Q: What does r²SCAN give for PbCoHf$_2$ (P4/nmm)?
A: The conventional cell volume (8 atoms) is 168.5 Å³.

Q: What does r²SCAN+rVV10 give for BaPbSn (P-3m1)?
A: The conventional cell volume is 217.5 Å³ and the number of atoms in the cell is 6.

Q: What does PBEsol give for Tl3CeF6 (Fm-3m)?
A: The conventional cell volume (Z = 4) is 901.3 Å³.

Task: estimate the r²SCAN result for La2RuIr3Si4 (P-4m2).
Answer: conventional cell volume (10 atoms) 176.1 Å³

Task: estimate the PW91 result for rhombohedral Bi (R-3m).
Answer: conventional cell volume (hexagonal axes, 6 atoms) 221.7 Å³

Q: What does r²SCAN give for In$_5$Hf$_3$ (Cmmm)?
A: The conventional cell volume (16 atoms) is 347.1 Å³ and the volume per atom is 21.69 Å³.

Task: estimate the PBE result for HgMgS$_2$ (P$\bar{4}$m2).
Answer: conventional cell volume 99.47 Å³, number of formula units Z 1 and volume per atom 24.87 Å³

Task: estimate the r²SCAN result for HBO$_2$ (P2$_1$).
Answer: conventional cell volume (Z = 4) 110.2 Å³

Task: estimate the HSE06 result for AgAsS (Pnma).
Answer: conventional cell volume (12 atoms) 284.1 Å³

Q: What does rev-vdW-DF2 give for AlBN$_2$ (P$\bar{6}$2m)?
A: The conventional cell volume is 133.6 Å³ and the number of atoms in the cell is 12.

Q: What does SevenNet-l3i5 (machine-learned potential) give for FeCo2Se4 (C2/m)?
A: The conventional cell volume (14 atoms) is 233.2 Å³ and the volume per atom is 16.66 Å³.

Task: estimate the r²SCAN result for Zn$_2$CdMg$_2$Se$_5$ (Imm2).
Answer: conventional cell volume (20 atoms) 505.8 Å³

Task: estimate the MACE-MPA-0 (machine-learned potential) result for ZrSnO4 (P-4m2).
Answer: conventional cell volume (Z = 1) 70.62 Å³ and volume per atom 11.77 Å³

Task: estimate the PBEsol result for NbTa$_2$TiO$_8$ (C222).
Answer: conventional cell volume 278.2 Å³ and number of formula units Z 2

Task: estimate the HSE06 result for hawleyite (CdS).
Answer: conventional cell volume (Z = 4) 203.9 Å³

Q: What does rVV10 give for 3R-MoTe$_2$?
A: The conventional cell volume (hexagonal axes) is 239.9 Å³ and the number of atoms in the cell is 9.